HISS run on Sn2S3Se, two-dimensional crystal finished: calculated largest energy gap near the Fermi level = 2.333 eV, calculated energy gap between occupied and unoccupied states = 2.333 eV
HSE run on TaNbNi2Al4 [Cm], (010) surface, 9.4 Å film finished: E_vac − E_F = 4.2 eV